| Compound | Space group | Functional | Result |
|---|---|---|---|
| La2SiO4Se | Pbcm | r2SCAN meta-GGA | La 5d PDOS per atom integrated over occupied states 1.2; occupied La 5d band center relative to the valence band maximum -4.10 eV; La 4f PDOS per atom integrated over occupied states 0.2; occupied La 4f band center relative to the valence band maximum -3.22 eV; Si 3p PDOS per atom integrated over occupied states 0.8; occupied Si 3p band center relative to the valence band maximum -6.13 eV |
| Mg₈La₅Si₈ | C2/m | r2SCAN meta-GGA | La 5d PDOS per atom integrated over occupied states 2.3; La 5d-band center vs. EF (occupied states) -2.65 eV; La 4f PDOS per atom integrated over occupied states 0.2; La 4f-band center vs. EF (occupied states) -1.76 eV; Si 3p PDOS per atom integrated over occupied states 3.7; Si 3p-band center vs. EF (occupied states) -2.36 eV |
| SnFeSr₂O₆ | P4/mmm | r2SCAN+U | Fe 3d PDOS per atom integrated over occupied states 5.6; Fe 3d-band center vs. EF (occupied states) -5.91 eV; Sn 5s PDOS per atom integrated over occupied states 0.5; Sn 5s-band center vs. EF (occupied states) -7.38 eV; Sn 5p PDOS per atom integrated over occupied states 0.9; Sn 5p-band center vs. EF (occupied states) -4.58 eV |
| Pt₂YGe₂ | C2/m | r2SCAN meta-GGA | Ge 4p PDOS per atom integrated over occupied states 2.9; Ge 4p-band center vs. EF (occupied states) -4.19 eV |
| Tl2AgIrCl6 | Fm-3m | r2SCAN+rVV10 | Tl 6s PDOS per atom integrated over occupied states 2.0; occupied Tl 6s band center relative to the valence band maximum -3.91 eV; Tl 6p PDOS per atom integrated over occupied states 0.7; Ag 4d PDOS per atom integrated over occupied states 9.8; occupied Ag 4d band center relative to the valence band maximum -2.88 eV; Ir 5d PDOS per atom integrated over occupied states 7.4 |
| AlPd₉V₂ | P4/mmm | r2SCAN meta-GGA | V 3d PDOS per atom integrated over occupied states 3.6; V 3d-band center vs. EF (occupied states) -2.04 eV; Pd 4d PDOS per atom integrated over occupied states 9.3; Pd 4d-band center vs. EF (occupied states) -3.07 eV; Al 3p PDOS per atom integrated over occupied states 1.9; Al 3p-band center vs. EF (occupied states) -4.05 eV |
| PtNi₃N | Pm3̄m | r2SCAN meta-GGA | Ni 3d PDOS per atom integrated over occupied states 8.6; Ni 3d-band center vs. EF (occupied states) -1.92 eV; Pt 5d PDOS per atom integrated over occupied states 9.2; Pt 5d-band center vs. EF (occupied states) -2.88 eV; N 2p PDOS per atom integrated over occupied states 4.3; N 2p-band center vs. EF (occupied states) -6.39 eV |
| CuHf₂C | Cmcm | r2SCAN meta-GGA | Hf 5d PDOS per atom integrated over occupied states 3.0; Hf 5d-band center vs. EF (occupied states) -2.80 eV; Cu 3d PDOS per atom integrated over occupied states 9.7; Cu 3d-band center vs. EF (occupied states) -3.28 eV; C 2p PDOS per atom integrated over occupied states 3.3; C 2p-band center vs. EF (occupied states) -3.50 eV |
| In₅K₃Se₈ | P422 | r2SCAN+rVV10 | K 3p PDOS per atom integrated over occupied states 6.0; occupied K 3p band center relative to the valence band maximum -13.44 eV; In 5s PDOS per atom integrated over occupied states 1.2; occupied In 5s band center relative to the valence band maximum -4.56 eV; In 5p PDOS per atom integrated over occupied states 1.5; Se 4p PDOS per atom integrated over occupied states 4.7 |
| Zn₂Pt₃W | P4/mmm | r2SCAN meta-GGA | W 5d PDOS per atom integrated over occupied states 4.9; W 5d-band center vs. EF (occupied states) -3.36 eV; Pt 5d PDOS per atom integrated over occupied states 9.1; Pt 5d-band center vs. EF (occupied states) -3.98 eV; Zn 3d PDOS per atom integrated over occupied states 10; Zn 3d-band center vs. EF (occupied states) -7.56 eV |
| Ba2In3Ge | Cm | r2SCAN meta-GGA | Ba 5p PDOS per atom integrated over occupied states 5.9; Ba 5p-band center vs. EF (occupied states) -14.03 eV; In 5s PDOS per atom integrated over occupied states 1.3; In 5s-band center vs. EF (occupied states) -5.38 eV; In 5p PDOS per atom integrated over occupied states 2.4; In 5p-band center vs. EF (occupied states) -2.31 eV |
| Sn₄PdRh | P4/mmm | r2SCAN meta-GGA | Rh 4d PDOS per atom integrated over occupied states 8.5; Rh 4d-band center vs. EF (occupied states) -2.74 eV; Pd 4d PDOS per atom integrated over occupied states 9.3; Pd 4d-band center vs. EF (occupied states) -3.88 eV; Sn 5s PDOS per atom integrated over occupied states 1.4; Sn 5s-band center vs. EF (occupied states) -7.64 eV |
| Al₄Ga₂AgLa | P4/mmm | r2SCAN meta-GGA | La 5d PDOS per atom integrated over occupied states 2.1; La 5d-band center vs. EF (occupied states) -2.88 eV; La 4f PDOS per atom integrated over occupied states 0.2; La 4f-band center vs. EF (occupied states) -1.43 eV; Ag 4d PDOS per atom integrated over occupied states 9.6; Ag 4d-band center vs. EF (occupied states) -6.81 eV |
| AuWNb₂ | Cmmm | r2SCAN meta-GGA | Nb 4d PDOS per atom integrated over occupied states 4.3; Nb 4d-band center vs. EF (occupied states) -2.23 eV; W 5d PDOS per atom integrated over occupied states 4.8; W 5d-band center vs. EF (occupied states) -2.54 eV; Au 5d PDOS per atom integrated over occupied states 9.6; Au 5d-band center vs. EF (occupied states) -5.28 eV |
| GaAg₂Mg | Fm3̄m | r2SCAN meta-GGA | Ag 4d PDOS per atom integrated over occupied states 9.8; Ag 4d-band center vs. EF (occupied states) -5.66 eV; Ga 4s PDOS per atom integrated over occupied states 1.5; Ga 4s-band center vs. EF (occupied states) -6.73 eV; Ga 4p PDOS per atom integrated over occupied states 3.2; Ga 4p-band center vs. EF (occupied states) -3.20 eV |
| Al₃CuSc₆ | P2₁/m | r2SCAN meta-GGA | Sc 3d PDOS per atom integrated over occupied states 1.9; Sc 3d-band center vs. EF (occupied states) -1.41 eV; Cu 3d PDOS per atom integrated over occupied states 9.7; Cu 3d-band center vs. EF (occupied states) -3.28 eV; Al 3p PDOS per atom integrated over occupied states 2.6; Al 3p-band center vs. EF (occupied states) -2.24 eV |
| RhTiZrHf | Imm2 | r2SCAN meta-GGA | Hf 5d PDOS per atom integrated over occupied states 2.9; Hf 5d-band center vs. EF (occupied states) -2.19 eV; Zr 4d PDOS per atom integrated over occupied states 3.2; Zr 4d-band center vs. EF (occupied states) -1.76 eV; Ti 3d PDOS per atom integrated over occupied states 2.9; Ti 3d-band center vs. EF (occupied states) -1.35 eV |
| AgCa₂SbO₆ | P2₁/m | r2SCAN meta-GGA | Ag 4d PDOS per atom integrated over occupied states 9.1; occupied Ag 4d band center relative to the valence band maximum -3.88 eV; Sb 5s PDOS per atom integrated over occupied states 0.7; occupied Sb 5s band center relative to the valence band maximum -7.47 eV; Sb 5p PDOS per atom integrated over occupied states 1.1; occupied Sb 5p band center relative to the valence band maximum -4.08 eV |
| Ag6Te2Se | C2/c | r2SCAN+rVV10 | Ag 4d PDOS per atom integrated over occupied states 9.9; Ag 4d-band center vs. EF (occupied states) -4.62 eV; Te 5s PDOS per atom integrated over occupied states 1.9; Te 5s-band center vs. EF (occupied states) -11.54 eV; Te 5p PDOS per atom integrated over occupied states 4.6; Te 5p-band center vs. EF (occupied states) -3.04 eV |
| ZnAg₃Ba | P6₃/mmc | r2SCAN meta-GGA | Ba 5p PDOS per atom integrated over occupied states 6.0; Ba 5p-band center vs. EF (occupied states) -13.94 eV; Ag 4d PDOS per atom integrated over occupied states 9.9; Ag 4d-band center vs. EF (occupied states) -4.93 eV; Zn 3d PDOS per atom integrated over occupied states 10; Zn 3d-band center vs. EF (occupied states) -7.45 eV |
| Zr6RuIn2 | P-62m | r2SCAN meta-GGA | In 5p PDOS per atom integrated over occupied states 2.5; In 5p-band center vs. EF (occupied states) -2.08 eV |
| Ni₄Ca₃Ge₄ | Immm | r2SCAN meta-GGA | Ni 3d PDOS per atom integrated over occupied states 9.0; Ni 3d-band center vs. EF (occupied states) -1.86 eV; Ge 4s PDOS per atom integrated over occupied states 1.6; Ge 4s-band center vs. EF (occupied states) -8.90 eV; Ge 4p PDOS per atom integrated over occupied states 3.5; Ge 4p-band center vs. EF (occupied states) -2.93 eV |
| technetium(IV) chloride (TcCl₄) | Pbca | r2SCAN+rVV10 | Tc 4d PDOS per atom integrated over occupied states 5.2; occupied Tc 4d band center relative to the valence band maximum -3.03 eV; Cl 3p PDOS per atom integrated over occupied states 5.3; occupied Cl 3p band center relative to the valence band maximum -2.69 eV |
| ZnCuLa₂Si₂ | P6̄m2 | r2SCAN meta-GGA | Zn 3d PDOS per atom integrated over occupied states 9.9; Zn 3d-band center vs. EF (occupied states) -7.58 eV; Si 3p PDOS per atom integrated over occupied states 3.4; Si 3p-band center vs. EF (occupied states) -2.22 eV |